DFT (r2SCAN) run on LaAu2GeSi [I4mm] finished: shear modulus = 46.8 GPa, Young's modulus = 122 GPa, Poisson ratio = 0.31, density = 10.4 g/cm³, hydrostatic bulk modulus = 106 GPa, universal anisotropy index = 0.45
r²SCAN+rVV10 run on Cs2In2O3 [#198] finished: shear modulus = 20 GPa, Young's modulus = 52 GPa
DFT (r2SCAN) run on RuSi2 [#64] finished: shear modulus = 123 GPa, Young's modulus = 306 GPa, Poisson ratio = 0.25, density = 6.25 g/cm³, hydrostatic bulk modulus = 200 GPa, universal anisotropy index = 0.07
DFT (r2SCAN) run on CuTcO4 [#63] finished: shear modulus = 20.9 GPa, Young's modulus = 54.0 GPa, Poisson ratio = 0.29, density = 4.79 g/cm³, hydrostatic bulk modulus = 38.6 GPa, universal anisotropy index = 1.4
DFT-PBEsol run on ε-cobalt monosilicide finished: shear modulus = 128 GPa, Young's modulus = 326 GPa
DFT (r2SCAN) run on Y4ZnS2 [#63] finished: shear modulus = 37 GPa, Young's modulus = 96 GPa
DFT (r2SCAN) run on Pt2AlGe [Pmc21] finished: shear modulus = 63 GPa, Young's modulus = 167 GPa
r²SCAN+rVV10 run on La4IrSe3 [R-3m] finished: shear modulus = 33 GPa, Young's modulus = 87 GPa